Simulation summary

r²SCAN+D4 gives stannite copper cadmium tin selenide a volume of the unit cell (Z = 2) of 388.0 Å³.

GFN1-xTB (tight binding) predicts that lead(II) selenide (P6_3/mmc, #194) has a conventional cell volume of 104.8 Å³, a number of atoms in the cell of 4 and a volume per atom of 26.20 Å³.

DFT-r2SCAN gives Al2SnSi2 (P2, #3) a unit cell volume of 1653 Å³, a number of formula units Z of 16 and a volume per atom of 20.66 Å³.

DFT-r2SCAN predicts that CsK6NaGe4Si4 (Pbca, #61) has a unit cell volume of 2104 Å³, a number of formula units Z of 4 and a volume per atom of 32.87 Å³.

DFT-HSE06 gives Cu2GaAlTe4 (Fmm2) a cell volume V of 881.6 Å³ and a number of formula units Z of 4.

DFT-PBEsol gives TaVO4 (I41md) a cell volume (24 atoms) of 260.9 Å³.

PBEsol0 gives CdInGaSiAs4 (I-4, #82) a cell volume of 383.1 Å³ and a number of atoms in the cell of 16.

MACE-MPA-0 (machine-learned potential) gives Na2Pb2S3 (C2/m) a unit cell volume of 410.3 Å³ and a number of formula units Z of 2.

SevenNet-0 (machine-learned potential) gives Na2SrO2 (P-3m1) a volume of the unit cell of 78.35 Å³, a number of formula units Z of 1 and a volume per atom of 15.67 Å³.

DFT-PBEsol gives TiVO4 (Pmc2_1, #26) a unit cell volume (12 atoms) of 130.3 Å³.

DFT-PBE gives ZrHfSiGe (Pmm2) a unit cell volume (8 atoms) of 149.7 Å³.

DFT-r2SCAN gives BWO (C2/m, #12) a unit-cell volume of 497.9 Å³ and a number of atoms in the cell of 36.